Calculated properties

compound & space group & method & smallest vertical gap relative to the band gap E_g, both from DD-r2SCANH [eV] \\
\hline
Sr5O4Te & #65 & DD-r2SCANH with spin-orbit coupling & 0.02 \\